Simulation summary

formula, symmetry, theory, remark, excess enthalpy over a mechanical mixture of Cm InAl4PAs4 and Cm InGa4PAs4 [meV per atom]
InAl2Ga2PAs4, Cm, vdW-DF-C09, doubtful: it includes the strain energy of another functional's geometry, 0.847